Sc<sub>2</sub>MgIr<sub>2</sub>Sb<sub>2</sub> (scandium magnesium iridium antimonide) [P-4m2] by r²SCAN => modulus of elasticity in shear 58 GPa, E-modulus 153 GPa
intermetallic TiCuGa<sub>2</sub> [Cmcm], in the ScCuGa<sub>2</sub> lattice by r2SCAN+SOC => electronic density of states near the Fermi level (within about 0.2 eV) 0.646 states/eV per atom
BaYAuSe<sub>2</sub>S [Cmcm] by r2SCAN+rVV10 => average Bader volume per Ba atom 25.9 Å^3, average Bader volume per Y atom 14.8 Å^3, average Bader volume per Au atom 22.9 Å^3, average Bader volume per Se atom 31.7 Å^3, average Bader volume per S atom 24.9 Å^3
NbRuB (niobium ruthenium boride) [Pmma], (101)-oriented surface by r²SCAN => surface energy 3.19 J m⁻²